Calculations on a missing oxygen atom in ordered PbZr₀.₅Ti₀.₅O₃ in P4mm (site 4d at 0.26 0.26 0.35) with DFT-HSE06 (remark: further charges may be stable) yield a (2+/+) charge transition level above the VBM of 3.03 eV, a (2+/+) charge transition level below the CBM of 0.44 eV, a (+/0) charge transition level above the VBM of 3.16 eV and a (+/0) charge transition level below the CBM of 0.32 eV.

Calculations on monoclinic KHoW₂O₈ (110) (O termination above 2 O, from the bulk band edges) with DFT-r2SCAN (remark: 4f levels left out) yield an E_vac − E_VBM of 7.3 eV.

With r2SCAN+rVV10, we obtain for ordered Ba₀.₅Ca₀.₅Se in P4/nmm a V_zz(Ba) of 4.80 ×10²¹ V/m², an EFG asymmetry parameter η at the Ba site of 0.00, a Ba quadrupolar coupling constant C_Q (absolute value) of 27.4 MHz, a max. NQR freq. (Ba) of 13.7 MHz, a V_zz(Ca) of -2.26 ×10²¹ V/m² and an EFG asymmetry parameter η at the Ca site of 0.00.

Calculations on sodium strontium aluminum arsenide (Na₃Sr₃AlAs₄) in P6₃mc with r2SCAN+rVV10 shifted to the HSE06 gap yield a theoretical onset energy in excess of the band gap E_g of 0.22 eV, an energy at which direct absorption first reaches 10 per micrometre of 2.67 eV, an optical absorption coefficient for vertical transitions at a wavelength of 589 nm of 2.6 per μm and an ideal solar cell efficiency η (thickness L = 0.5 μm, direct absorption) of 26.3 %.

With DFT-r2SCAN, we obtain for strontium nickel phosphide (SrNi₅P₃) in Cmcm an ε_2^inter(3 eV) of 7.8 and an ε_2^inter(5 eV) of 6.3.

With r2SCAN+D4, we obtain for strontium lutetium silver sulfide (SrLuAgS₃) in Cmcm a hole conductivity effective mass (directional harmonic mean) of 0.616 mₑ.

Calculations on intermetallic RhCo₃Ni₂Ga₆ in I4/mmm (on the lattice of RhCo3Ni2Al6) with DFT-HSE06 yield a theoretical band gap E_g of 0.0 eV.

Calculations on MnNiAs in P-62m with DFT-r2SCAN yield an atomic volume of 14 Å^3/atom.

With PET-OMat-S+D3(BJ) (machine-learned potential), we obtain for C₁₄H₄S₁₂ in P1̄ (-1.2% biaxial strain in the (010) plane) a strain energy of 0.114 meV/atom and an average in-plane stress (tensile positive) of -0.331 GPa.

Calculations on a fluorine dopant on an oxygen site paired with a missing lanthanum atom in hexagonal La₂O₃ with DFT-HSE06 (remark: F_O–v_La can rearrange into a lower defect; shallow levels aren't counted) yield a minimum stable charge of -4 e.

Calculations on SrAgGe₂O₆ in C2/c with DFT-r2SCAN yield a single-crystal elastic constant C44 of 31.0 GPa, a single-crystal elastic constant C55 of 33.5 GPa, a single-crystal elastic constant C66 of 21.9 GPa, a single-crystal elastic constant C15 of 14.8 GPa, a single-crystal elastic constant C25 of -4.2 GPa and a single-crystal elastic constant C35 of 9.6 GPa.

With DFT-r2SCAN, we obtain for palladium hafnium antimonide (Pd₂HfSb) in P6₃/mmc an intraband plasma frequency of 3.75 eV, a square root of the mean-square Fermi velocity of 4.27 ×10⁵ m/s, a ρ_0 × λ of 16.7 ×10⁻¹⁶ Ω m², a minimum plasma frequency of 2.18 eV, a largest principal value of ω_p of 4.32 eV and a product of resistivity and electron mean free path along the most favourable axis of 13.1 ×10⁻¹⁶ Ω m².

With DFT-r2SCAN, we obtain for manganese iron technetium oxide (Mn₂Fe₂Tc₂O₉) in P3̄c1 a max. atomic moment of 3.87 Bohr magnetons and a saturation magnetisation μ_0M_s of 0.00 T.

With r2SCAN+rVV10 with HSE06 band edges, we obtain for a bilayer with PtS₂ on top of ZrS₃ (remark: this method failed a lab check: barrier for holes) a valence-band edge of ZrS₃ above that of PtS₂ of 0.244 eV.

Calculations on InSc2Al2N5 in Imm2 with DFT-HSE06 yield a mass per unit volume of 4.248 g/cm^3, an average nearest-neighbor distance of 1.967 Å, a unit-cell parameter a of 3.296 Å, a cell parameter along the b axis of 16.48 Å, a c of 4.731 Å and a mean Sc–neighbor distance (4 nearest neighbors) of 2.085 Å.

Calculations on conduction electrons in PtSeS in P3m1 with r2SCAN with spin–orbit coupling (remark: The undoped crystal's own electrons and holes change the coefficient by 10 μV/K or more up to 10¹⁸ per cm³ at 300 K, up to 10¹⁹ at 600 K and up to 10²⁰ at 900 K, and the second set's often at heavier doping and lower temperature too. Those values hang on the gap, and on giving electrons and holes the same relaxation time. r2SCAN usually makes a gap too narrow. HSE06 gives these bands a gap of 0.58 eV) yield a thermoelectric power (TEP) at 900 K with doping of 1e+18 per cubic centimetre of -116 μV K⁻¹, a thermoelectric power (TEP) at 900 K with doping of 1e+19 per cubic centimetre of -149 μV K⁻¹, a thermoelectric power (TEP) at 900 K with doping of 1e+20 per cubic centimetre of -290 μV K⁻¹ and a thermoelectric power (TEP) at 900 K with doping of 1e+21 per cubic centimetre of -183 μV K⁻¹.